First-principles data

r2SCAN with HSE06 band edges gives Mg on Ga's site in GaAl2P3 (space group Cc) (in the growth that favours it most) an E_f(q = 0, EF = E_VBM) of 1.72 eV and an E_f(q = -1, EF = E_VBM) of 1.80 eV. HISS predicts that a (110) slab of tetragonal YSi2 (13.8 Å slab) (remark: doubtful: it includes the strain energy of another functional's geometry) has a surface energy γ of 0.8 J m⁻². r2SCAN predicts that ZrHfO (space group P3m1, No. 156) has an ε1 at 633 nm of 3.6 and a dielectric loss factor ε″ at 633 nm wavelength of 17. r2SCAN+SOC predicts that MnCd2I2Cl4 (space group C2/m, No. 12) has a net spin moment of 0.6 Bohr magnetons per atom.